First-principles data

PET-OMat-S (machine-learned potential) run on hexagonal NbAu3 (P6_3/mmc, No. 194) finished: E_form = 0.01 eV per atom
r²SCAN+U run on Cu2FeRh3O7 (R3m) finished: E_form = -1.03 eV per atom
DFT-r2SCAN run on Ho5Tl2Ga (I4/mcm) finished: E_form = -0.52 eV per atom
DFT-r2SCAN run on Fe3Co (P4/mmm) finished: E_form = -0.12 eV per atom
SevenNet-l3i5 (machine-learned potential) run on trigonal HfNbRu2N4 (P3m1, No. 156) finished: E_form = -0.37 eV per atom
r²SCAN+rVV10 run on Au2InAlSe4 (I-4) finished: E_form = -0.43 eV per atom
r²SCAN+U run on monoclinic CeFe2TiO6 (P2_1/c, No. 14) finished: E_form = -2.58 eV per atom
r²SCAN+rVV10 run on orthorhombic RbAg2TaS4 (Ama2, No. 40) finished: E_form = -0.87 eV per atom
DFT-r2SCAN run on tetragonal Hf4CoCu (P4/mmm, No. 123) finished: E_form = -0.19 eV per atom
AM05 run on Y3Zn2Ga (P-3m1) (remark: doubtful: it includes the strain energy of another functional's geometry) finished: E_form = -0.42 eV per atom
DFT-HSE06 run on AgGaSn2 (P4/mmm) (remark: doubtful: it includes the strain energy of another functional's geometry) finished: E_form = 0.11 eV per atom
DFT-HSE06 run on SrIr3Ga2 (P6/mmm) (remark: doubtful: it includes the strain energy of another functional's geometry) finished: E_form = -0.58 eV per atom
DFT-r2SCAN run on Li2CaThTe4 (P2/m) finished: E_form = -1.46 eV per atom
OFR2 run on trigonal ZrGe2O6 (P-31m, No. 162) finished: E_form = -2.31 eV per atom
SevenNet-l3i5 (machine-learned potential) run on cubic CsLiTeO4 (F-43m, No. 216) finished: E_form = -1.43 eV per atom
DFT-r2SCAN run on cubic Mg6Pd7Al16 (Fm-3m, No. 225) finished: E_form = -0.52 eV per atom